GGA-PBEsol run on AlMo₂ in I4/mmm finished: unit cell volume = 91.20 Å³, number of atoms in the cell = 6
r2SCAN+SOC run on W3In in P4/mmm finished: unit cell volume = 68.35 Å³, number of atoms in the cell = 4, volume per atom = 17.09 Å³
r²SCAN run on AgCa in Pnma finished: cell volume = 213.9 Å³, number of formula units Z = 4
GGA-PBEsol run on CsBa2SnS4Cl in P21/c finished: cell volume = 1083 Å³, number of formula units Z = 4
r²SCAN run on RhSiY₂ in Amm2 finished: volume of the conventional unit cell (8 atoms) = 175.6 Å³
r²SCAN run on Au₃Mg in I4/mmm finished: cell volume (Z = 2) = 138.4 Å³
B3LYP run on orthorhombic K₃S₄Sb finished: unit cell volume = 1018 Å³, number of formula units Z = 4, volume per atom = 31.80 Å³
r²SCAN run on As₆CdSb₂Sn₄Zn₃ in P1 finished: unit cell volume = 441.1 Å³, number of atoms in the cell = 16
HSE run on Ga₂SeTe in R-3m finished: cell volume (hexagonal axes) = 273.6 Å³, number of formula units Z = 3
revTPSS run on BrCsF₆ in R-3m finished: unit cell volume (hexagonal axes, 24 atoms) = 467.8 Å³, volume per atom = 19.49 Å³
GGA-PBE run on hexagonal La₂O₃ finished: volume of the unit cell = 84.24 Å³, number of atoms in the cell = 5
GGA-PBE run on Fe₄LaSi₂ in Pnnm finished: cell volume V (Z = 4) = 422.5 Å³, volume per atom = 15.09 Å³
r²SCAN run on Cd₂S₄Si in I-42m finished: cell volume V = 346.8 Å³, number of formula units Z = 2, volume per atom = 24.77 Å³
GGA-PBEsol run on CdSe₄Sn₃ in R-3m finished: unit cell volume (hexagonal axes) = 1218 Å³, number of atoms in the cell = 48
r2SCAN+rVV10 run on As₂CoCuPd₂ in P-4m2 finished: unit-cell volume (6 atoms) = 85.20 Å³
r²SCAN run on Sr4CuAuSb2 in P4/mmm finished: unit cell volume = 243.6 Å³, number of formula units Z = 1
r²SCAN run on As₄Sb₂Zn₃ in P2₁ finished: volume of the unit cell (36 atoms) = 904.3 Å³, volume per atom = 25.12 Å³
GGA-PBEsol run on NbNi₂V₃ in P4/mmm finished: volume of the conventional unit cell = 77.56 Å³, number of atoms in the cell = 6
r2SCAN+D3(BJ) run on C18H8N4O2 in C2/m finished: unit cell volume = 612.1 Å³, number of formula units Z = 2, volume per atom = 9.564 Å³
rVV10 run on MoS₄V in C2/m finished: unit cell volume = 215.8 Å³, number of atoms in the cell = 12
SevenNet-l3i5 (machine-learned potential) run on AlNbO₆Pb₂ in P4/mmm finished: unit cell volume = 126.9 Å³, number of atoms in the cell = 10, volume per atom = 12.69 Å³
MACE-MPA-0 (machine-learned potential) run on La4Si3O12 in R-3m finished: unit cell volume (hexagonal axes) = 632.0 Å³, number of formula units Z = 3, volume per atom = 11.09 Å³
r2SCAN+D3(BJ)-ATM run on TiCu2Ga in Fm-3m finished: unit cell volume (16 atoms) = 209.6 Å³
PET-OMat-S (machine-learned potential) run on CrMnO₄ in Cmmm finished: unit cell volume (Z = 2) = 117.7 Å³